Computed values

Formula; Space group; Theory; Result
HfSi3C4; R3m; OFR2; unit cell volume (hexagonal axes, Z = 3) 281.1 Å³
2H-tungsten(IV) selenide; -; r2SCAN+rVV10; "unit cell volume (Z = 2) 124.0 Å³; volume per atom 20.67 Å³"
Na6Fe4O9; C2; r²SCAN; unit cell volume (Z = 2) 492.1 Å³
HfCuNiAl; P63mc; HSE12s; "unit cell volume 117.8 Å³; number of formula units Z 2"